First-principles data

HSE06 gives Ra3Dy4O9 (P3) (remark: 4f levels left out) a computed electronic band gap of 4.44 eV.

HSE06@PBE predicts that cubic Na3SbSe4 (+0.5% (001) biaxial strain) has a computed electronic band gap of 2.00 eV.